Computed values

calcium mercury oxide (CaHg2O2) [No. 12] by r²SCAN+rVV10 → unit cell volume (Z = 2) 174.6 Å³
Sc2TaCo5B2 [P4/mbm] by revTPSS → unit cell volume (20 atoms) 228.0 Å³
NaAl3Ge2O9 [No. 147] by r²SCAN → unit cell volume 285.9 Å³, number of atoms in the cell 30
SnPb3STeSe2 [No. 25] by optB88-vdW → unit cell volume (Z = 1) 253.4 Å³
MnFe6Ni7 intermetallic [No. 123] by GGA-PBEsol → unit cell volume 149.7 Å³, number of atoms in the cell 14
HgZn15Ga2Al2S16Cl12 [No. 3] by r²SCAN+rVV10 → unit cell volume 1042 Å³, number of formula units Z 1
Zr2BeAl3 intermetallic [No. 194] by r²SCAN → unit cell volume 199.3 Å³, number of atoms in the cell 12
(SBrF2)(BF4) [No. 2] by r²SCAN+D4 → unit cell volume (Z = 2) 295.0 Å³
C20H14Cl2N2 [No. 2] by r²SCAN+rVV10 → unit cell volume (Z = 2) 795.7 Å³
Al5As3S3 [No. 25] by HSE06+D3 → unit cell volume 241.0 Å³, number of atoms in the cell 11
indium manganese vanadium chloride (InMnVCl6) [No. 149] by GGA-PBEsol → unit cell volume 228.7 Å³, number of formula units Z 1
lithium thioantimonate [No. 215] by PET-OMAD-S (machine-learned potential) → unit cell volume 169.2 Å³, number of atoms in the cell 8, volume per atom 21.15 Å³
MgAgAuAl intermetallic [No. 216] by r²SCAN → unit cell volume 266.4 Å³, number of atoms in the cell 16
2H-SiGe by r²SCAN → unit cell volume 85.57 Å³, number of formula units Z 2
Nd15Bi2O4(AsO4)15 [P1] by r²SCAN → unit cell volume (96 atoms) 1291 Å³, volume per atom 13.45 Å³
stishovite (silica) by optB88-vdW → unit cell volume (6 atoms) 48.67 Å³, volume per atom 8.111 Å³
zinc lead telluride (Zn3PbTe4) [No. 186] by GGA-PBEsol → unit cell volume 508.4 Å³, number of atoms in the cell 16, volume per atom 31.78 Å³
Sr3CaCl4F4 [No. 99] by r²SCAN → unit cell volume 229.4 Å³, number of formula units Z 1, volume per atom 19.12 Å³
WCo3 intermetallic [No. 187] by OFR2 → unit cell volume 47.86 Å³, number of atoms in the cell 4
magnesium iridium tin silicide (Mg2Ir5SnSi2) [No. 127] by r²SCAN → unit cell volume (20 atoms) 309.2 Å³
Zn2Al intermetallic [No. 164] by r²SCAN → unit cell volume 44.99 Å³, number of formula units Z 1
yttrium hafnium nitride (Y3HfN4) [No. 65] by r²SCAN → unit cell volume (16 atoms) 219.0 Å³
tin zinc oxide (SnZn2O3) [No. 186] by MACE-MPA-0 (machine-learned potential) → unit cell volume 172.5 Å³, number of atoms in the cell 12
VTa2CN2 [P3m1] by PET-MAD-S 1.6 (machine-learned potential) → unit cell volume (6 atoms) 61.80 Å³, volume per atom 10.30 Å³
zirconium titanium selenide (ZrTiSe4) [No. 10] by optB88-vdW → unit cell volume (6 atoms) 146.3 Å³
SnSiO4 [No. 216] by SevenNet-l3i5 (machine-learned potential) → unit cell volume 546.3 Å³, number of formula units Z 4
ZrGaMg2 intermetallic [No. 139] by r²SCAN → unit cell volume (8 atoms) 163.4 Å³
Co3NiCu8 intermetallic [No. 164] by PET-OMat-S (machine-learned potential) → unit cell volume 137.3 Å³, number of atoms in the cell 12
AgAl4 [R-3m] by r²SCAN → unit cell volume (hexagonal axes) 485.7 Å³, number of atoms in the cell 30
In5GaN6 [Cm] by GGA-PBE → unit cell volume 367.0 Å³, number of formula units Z 2, volume per atom 15.29 Å³
A-site-ordered perovskite SmCu3Mn4O12 by r²SCAN+U → unit cell volume 385.6 Å³, number of formula units Z 2
BaSr2MgSi2O8 [No. 164] by rigid-ion Morse (force field) → unit cell volume 190.3 Å³, number of formula units Z 1